DFT results

HSE06+SOC gives electrons in 6H-CdI2 (P-3m1) a S (900 K, doping 1e+18 cm⁻³) of -656 uV/K, a S (900 K, doping 1e+19 cm⁻³) of -458 uV/K, a S (900 K, doping 1e+20 cm⁻³) of -264 uV/K and a S (900 K, doping 1e+21 cm⁻³) of -101 uV/K.
GW (G₀W₀@HSE06) predicts that Zn$_{2}$Sn$_{2}$SbAs$_{3}$ (C2) has a theoretical band-gap energy of 0.62 eV.
DFT-r2SCAN gives Cs3RbRu2O8 (P-3m1) a nearest-neighbour Ru–O distance of 1.75 angstrom, a nearest-neighbour Rb–O distance of 2.77 angstrom and a nearest-neighbour Cs–O distance of 2.88 angstrom.
DFT-HSE06 predicts that the cesium strontium fluoride Cs$_{4}$Sr$_{3}$F$_{10}$ (I4/mmm) has a theoretical band-gap energy of 7.94 eV.
DFT-r2SCAN gives HfCoAl intermetallic (P$\bar{6}$2m) a formation energy from the elements of -0.52 eV/atom.
DFT-r2SCAN gives Sc$_{4}$GaC$_{2}$S (P$\bar{6}$m2) an unscreened plasma frequency of 3.01 eV, a root-mean-square Fermi velocity of 3.84 ×10⁵ m/s, a ρλ of 37.0 ×10⁻¹⁶ Ω m², a minimum plasma frequency of 0.16 eV, a maximum plasma energy ħω_p of 3.69 eV and a resistivity × MFP along the best axis of 24.8 ×10⁻¹⁶ Ω m².
DFT-HSE06 gives NaOsTeO$_{6}$ (P312) a theoretical E$_{g}$^dir of 2.25 eV.
r²SCAN+DMFT at 600 K with a fixed double counting, paramagnetic predicts that the aluminum vanadium telluride Al$_{2}$VTe$_{4}$ (P$\bar{3}$m1) (double counting: fixed, bands: r2scan, kelvin: 600) has a charge gap of the paramagnetic DMFT solution of 1.8 eV, a long-time local moment from DMFT of 3.03 Bohr magnetons and an equal-time local moment from DMFT of 3.171 Bohr magnetons.